Computed values

r2SCAN+rVV10 predicts that Li3 Np1 Pu2 Te6 (C2/m) has an average net Bader charge per Li atom of 0.91 e, an average net Bader charge per Np atom of 1.66 e, an average net Bader charge per Pu atom of 1.59 e and an average net Bader charge per Te atom of -1.26 e.
r²SCAN predicts that Ga1 S2 Y3 (Immm) has a bare intraband plasma frequency ħω_p of 2.94 eV, a smallest principal Drude plasma energy ħω_p of 2.55 eV, a lowest plasmon energy of 14.48 eV, a solar energy absorption of an opaque layer of 54 %, a visible light transmission (VLT) through a 10 nm film of 42 % and a width of the energy range where the principal components of Re ε differ in sign of 0.00 eV.
r²SCAN gives Ca2 Pt3 Si4 V1 (P-4m2) an E_f of -0.90 eV per atom.
r2SCAN+rVV10 predicts that Cs3Y3NpSe8 (R-3m) has a nearest-neighbour bond length d(Np–Se) of 2.84 Å, a nearest-neighbour bond length d(Y–Se) of 2.87 Å and a nearest-neighbour bond length d(Cs–Se) of 3.58 Å.
r²SCAN gives As1 Hf4 Ni2 Sb1 (Pm) a ρλ along the worst axis of 46.8 ×10⁻¹⁶ Ω m².
r²SCAN gives Ti3CO (C2/c) a bare intraband plasma frequency ħω_p of 2.14 eV, a smallest principal Drude plasma energy ħω_p of 1.82 eV, a lowest plasmon energy of 16.10 eV, a LSPR quality factor −ε′/ε″ (λ = 633 nm) of 0.13, a solar energy absorption of an opaque layer of 42 % and a visible light transmission (VLT) through a 10 nm film of 25 %.
r²SCAN gives C1 N2 Ta1 W2 (P3m1) a lattice parameter a of 2.918 Å, a unit-cell parameter c of 8.585 Å, a ρ_calc of 15.44 g/cm^3 and a mean NN distance of 2.185 Å.
r²SCAN predicts that half-Heusler ScPtSb has an E_f of -1.32 eV per atom.
r²SCAN predicts that ScMgRhGa (F-43m) has an interband part of Im ε(ω) at a photon energy of 3 eV of 9.0 and an interband part of Im ε(ω) at a photon energy of 5 eV of 8.8.
r²SCAN predicts that Rh1 Sm1 Sn1 (P-62m) has an average second-order on-site IFC of Sm atoms of 97 N/m, an average second-order on-site IFC of Rh atoms of 84 N/m and an average second-order on-site IFC of Sn atoms of 119 N/m.
HSE06 + spin-orbit coupling gives electrons in PdSe2 (C2/c) a 900 K Seebeck coefficient when doped to 1e+18 carriers per cubic centimeter of -223 μV/K, a 900 K Seebeck coefficient when doped to 1e+19 carriers per cubic centimeter of -385 μV/K, a 900 K Seebeck coefficient when doped to 1e+20 carriers per cubic centimeter of -264 μV/K and a 900 K Seebeck coefficient when doped to 1e+21 carriers per cubic centimeter of -100 μV/K.
r2SCAN+rVV10 predicts that As2 Cs2 Ti1 (Ibam) has a V/N of 36.7 A^3/atom.
r²SCAN gives Ba2Co5P4 (C2/m) a density of states at the Fermi level of 0.46 per eV per atom.
vdW-DF-cx gives L12 ZrRh3 (Pm-3m) a bulk modulus of 236 GPa.
HSE predicts that KSCN (Pbcm) has a high-frequency dielectric constant of 2.73, a refractive index (RI) of 1.65, a birefringence of 0.217, a R (below Eg) of 0.060 and a high-frequency polarizability α∞ of 7.31 Å³ per formula unit. When it is measured, the refractive index is 1.66 (at 589 nm).
r2SCAN with HSE06 band edges gives N on O's site in kyanite-type Al2GeO5 (P-1) (site 2i at 0.25 0.51 0.73, in the growth that favours it most) (remark: further charges may be stable) a defect formation energy at mid-gap of 2.96 eV.